Nb7KO9 (P4/mmm, #123)
functional: r2SCAN
r2SCAN resistivity of a square wire of width 8 nm at room temperature, including any spin-orbit correction: 54.5 μΩ·cm
electron Drude lifetime τ_D at room temperature from r2SCAN, with spin–orbit correction if any: 12.5 fs
ρ_ph(77 K) from Ziman's formula (r2SCAN, with any SOC correction): 4.06 μΩ·cm
plasma energy ħω_p (r2SCAN): 3.08 eV
r2SCAN phonon-limited temperature coefficient of resistivity α at room temperature with any correction for spin-orbit coupling: 0.407 % per K
ρ_max/ρ_min over directions (r2SCAN, SOC-corrected where applicable): 1.18

Ba6Zn2Ga (Fmmm)
functional: r2SCAN
r2SCAN resistivity of a square wire of width 8 nm at room temperature, including any spin-orbit correction: 63.4 μΩ·cm
electron Drude lifetime τ_D at room temperature from r2SCAN, with spin–orbit correction if any: 10.7 fs
ρ_ph(77 K) from Ziman's formula (r2SCAN, with any SOC correction): 12.02 μΩ·cm
r2SCAN plasma energy including any spin-orbit correction: 2.92 eV
r2SCAN phonon-limited temperature coefficient of resistivity α at room temperature with any correction for spin-orbit coupling: 0.340 % per K
ratio of the largest to the smallest principal resistivity: 1.70